{"formula": "HCrO₂", "sg": "Cmcm, #63", "xc": "LDA", "cell volume [Å³]": 129.9, "number of atoms in the cell": 16}
{"formula": "Rb₃OI", "sg": "Pm-3m, #221", "xc": "r²SCAN", "volume of the unit cell (5 atoms) [Å³]": 174.1}
{"formula": "La₃NiPt₄ intermetallic", "sg": "P-6, #174", "xc": "r²SCAN", "unit cell volume (Z = 1) [Å³]": 174.4, "volume per atom [Å³]": 21.80}
{"formula": "hafnium silver nitride (Hf₂AgN)", "sg": "P6₃/mmc, #194", "xc": "HSE06", "unit-cell volume (Z = 2) [Å³]": 129.8}
{"formula": "Ca₅Bi₃ intermetallic", "sg": "P6₃/mcm, #193", "xc": "r²SCAN+rVV10", "volume of the unit cell (Z = 2) [Å³]": 512.5}
{"formula": "yttrium scandium aluminum oxide (YSc₃Al₄O₁₂)", "sg": "Pm, #6", "xc": "SevenNet-0 (machine-learned potential)", "cell volume V [Å³]": 196.2, "number of formula units Z": 1}
{"formula": "potassium nickel platinum selenide (K₄NiPtSe₄)", "sg": "Cm, #8", "xc": "SevenNet-l3i5 (machine-learned potential)", "conventional cell volume (Z = 2) [Å³]": 561.5}
{"formula": "reidite (zirconium silicate)", "xc": "r²SCAN+rVV10", "volume of the unit cell [Å³]": 235.1, "number of atoms in the cell": 24}
{"formula": "TiNbCu₃ intermetallic", "sg": "I4mm, #107", "xc": "PBEsol", "volume of the unit cell [Å³]": 136.5, "number of atoms in the cell": 10}
{"formula": "yttrium lutetium boride (YLu₂B₆)", "sg": "R-3m, #166", "xc": "PBEsol", "volume of the unit cell (hexagonal axes) [Å³]": 303.2, "number of formula units Z": 3}
{"formula": "ScInO3", "sg": "R-3", "xc": "PBEsol", "cell volume (hexagonal axes) [Å³]": 365.3, "number of atoms in the cell": 30, "volume per atom [Å³]": 12.18}
{"formula": "magnesium zinc telluride (MgZnTe₂)", "sg": "Cm, #8", "xc": "r²SCAN", "unit cell volume [Å³]": 747.0, "number of formula units Z": 6}
{"formula": "bismuth selenochloride (BiSeCl)", "sg": "Pnma, #62", "xc": "PET-OMat-S+D3(BJ) (machine-learned potential)", "volume of the conventional unit cell [Å³]": 329.6, "number of atoms in the cell": 12, "volume per atom [Å³]": 27.47}
{"formula": "FeP4", "sg": "C2221", "xc": "r²SCAN", "cell volume V [Å³]": 281.6, "number of atoms in the cell": 20}
{"formula": "C15 TiCo₂", "xc": "LDA", "volume of the unit cell (24 atoms) [Å³]": 273.5, "volume per atom [Å³]": 11.40}
{"formula": "SrCaCd intermetallic", "sg": "P4₂/mcm, #132", "xc": "r²SCAN", "conventional cell volume (12 atoms) [Å³]": 452.2}
{"formula": "B2 TaRu", "xc": "WC", "volume of the unit cell [Å³]": 31.23, "number of atoms in the cell": 2, "volume per atom [Å³]": 15.62}
{"formula": "ScTi2InN", "sg": "P4/mmm", "xc": "BEEF-vdW", "unit cell volume (5 atoms) [Å³]": 79.27, "volume per atom [Å³]": 15.85}
{"formula": "Cr₂IrRh intermetallic", "sg": "P4/mmm, #123", "xc": "PBEsol", "conventional cell volume (Z = 1) [Å³]": 50.30}
{"formula": "cobalt aluminide (CoAl)", "sg": "Pmm2, #25", "xc": "EAM (force field)", "remark": "doubtful: it relaxed to a cell whose proportions differ from the given one's by over 8%", "unit cell volume [Å³]": 95.75, "number of atoms in the cell": 8, "volume per atom [Å³]": 11.97}
{"formula": "indium tantalum oxide (In₂TaO₅)", "sg": "Cc, #9", "xc": "r²SCAN", "unit cell volume [Å³]": 881.9, "number of formula units Z": 8}
{"formula": "indium gallium aluminum nitride (In₂GaAlN₄)", "sg": "P3m1, #156", "xc": "PBEsol", "unit cell volume [Å³]": 105.3, "number of formula units Z": 1, "volume per atom [Å³]": 13.16}
{"formula": "PdAu2Cu3Sn6", "sg": "R3", "xc": "r²SCAN", "volume of the conventional unit cell (hexagonal axes, Z = 3) [Å³]": 732.6, "volume per atom [Å³]": 20.35}
{"formula": "indium gallium selenide (In₃GaSe₄)", "sg": "Cm, #8", "xc": "PBE+D3(BJ)", "volume of the conventional unit cell [Å³]": 449.3, "number of formula units Z": 2, "volume per atom [Å³]": 28.08}